With PBEsol+SOC, we obtain for CuNbTiHf in P4mm a density of states within about 0.2 eV of the Fermi level of 1.123 states/eV per atom and a mean Fermi velocity of 3.246 10⁵ m/s.

Calculations on NpScO3 in Pnma with DFT (r2SCAN) yield a nearest neighbours (Sc–O) of 2.10 Å and a nearest neighbours (Np–O) of 2.32 Å.

Calculations on Lu2EuPo4 in P2/m with r2SCAN+rVV10 yield a formation energy of -1.3 eV per atom.

Calculations on Cu2ZnMnAs2O8 in P1 with r2SCAN+U yield a largest atomic moment of 4.06 μB, a magnetisation of 0.00 T and a lead of parallel spins over the best other order of -1 meV per magnetic atom.

Calculations on Sc3MgO in Cm with DFT (r2SCAN) yield a magnetisation of 0.024 T and a spin polarisation at Fermi level of 15 %.

With MACE-MPA-0 (machine-learned potential), we obtain for Na2RbP in Fm-3m a shear modulus (Hill average) of 10.56 GPa, a Young's modulus (Hill average) of 27.98 GPa, an elastic constant C11 of 44.47 GPa, an elastic constant C12 of 17.77 GPa, an elastic constant C44 of 9.02 GPa and a Poisson's ratio (Hill average) of 0.325.

Calculations on amorphous Al0.48Zr0.31La0.21O1.35N0.2 with r2SCAN+rVV10 (remark: a learned potential made the glass) yield a Cahill-Pohl minimum thermal conductivity at 300 K of 1.1 W/(m K), a Cahill-Pohl minimum thermal conductivity at high temperature of 1.2 W/(m K), a longitudinal speed of sound of 6.00 km/s and a transverse speed of sound of 3.09 km/s.

With DFT (r2SCAN), we obtain for In5Zr6Hf in P2/m an interband ε2 (3 eV) of 15 and an interband ε2 (5 eV) of 9.7.

With DFT (r2SCAN), we obtain for a neutral missing Cr atom (next to 4 C and 2 N) in TiCrCN in P-1 (32-atom supercell) a density of states within about 0.4 eV of the Fermi level of 0.229 states/eV per atom, a spin polarisation near the Fermi level of 2.28 %, a net spin moment of the cell of 1.664 μB and a largest spin moment on one atom of 2.456 μB.

With DFT (r2SCAN), we obtain for Ca2Au15Sb2 in R-3m a states at Fermi level with spin-orbit coupling of 0.30 per eV per atom.

With DFT (r2SCAN), we obtain for AlCo2Fe2 in R-3m a net magnetic moment of 1.7 μB per atom.

Calculations on OsLi2O5 in Cc with r2SCAN shifted to the HSE06 gap yield an onset of direct absorption at 1 per μm of 2.99 eV, a theoretical onset above band gap of 0.12 eV, an onset of direct absorption at 10 per μm of 3.18 eV, a direct absorption at 589 nm of 0.00 per μm and an efficiency of an ideal solar cell 0.5 μm thick by direct absorption of 4.2 %.